Computed values

- Y2ScInN4 (Cm): DFT (r2SCAN) cell volume V (16 atoms) 214.0 Å³
- Ga7P6Sb (R3m): PET-OMat-S (machine-learned potential) unit-cell volume (hexagonal axes, Z = 3) 924.8 Å³, volume per atom 22.02 Å³